DFT results

Ba3ZnGe2 (space group Pnma) was studied in r2SCAN+rVV10, where its mean surface energy of the equilibrium shape equals 0.57 J/m², its share of the equilibrium shape on its main form of face equals 45 %, its flatness of the equilibrium shape equals 1.09, its elongation of the equilibrium shape equals 1.18, its sphericity of the equilibrium shape equals 0.92 and its formation energy of a 5 nm particle equals -0.423 eV per atom.
MgAs2O5 (space group P-1) was studied in r²SCAN (remark: with most of the surface rearranged), where its mean surface energy of the equilibrium shape equals 0.46 J/m², its share of the equilibrium shape on its main form of face equals 43 %, its flatness of the equilibrium shape equals 1.43, its elongation of the equilibrium shape equals 1.15, its sphericity of the equilibrium shape equals 0.83 and its formation energy of a 5 nm particle equals -1.712 eV per atom.